[r²SCAN] orthorhombic SrPtAl4 in Cmcm: dip position in the reflection spectrum = 510 nm, minimum reflectance of the dip = 55 %
[r²SCAN] orthorhombic Er2NiSn6 in Cmmm: ρλ figure of merit along the worst transport axis = 49.6 ×10⁻¹⁶ Ω m²